Simulation summary

Compound & Space group & Method & Bulk modulus K calculated with AFQMC [GPa] & AFQMC equilibrium volume [Å³/atom] & Relative AFQMC correction to the equilibrium volume [%] \\
\hline
Ba4BiSbO & I4mm & AFQMC on the volume (with the RPA's size correction) & 36.7 & 36.41 & -0.6 \\